Computed values

Cu3CoS4 (I-42m) by r2SCAN meta-GGA -> shear modulus 21.8 GPa, Young's modulus 60.5 GPa, Poisson ratio 0.38, density 4.58 g/cm³, hydrostatic bulk modulus 87.6 GPa, universal anisotropy index 0.78
Sm(SeO3)Cl (Pnma), F-on-O substitution, site 4c at 0.25 0.25 0.81, in equilibrium with the phases into which the crystal would decompose by r²SCAN with HSE06 band edges (remark: further charges may be stable) -> formation energy with Fermi level at valence band top (charge +1) -1.06 eV, formation energy with Fermi level at valence band top (charge 0) 1.71 eV, formation energy with Fermi level at valence band top (charge -1) 5.05 eV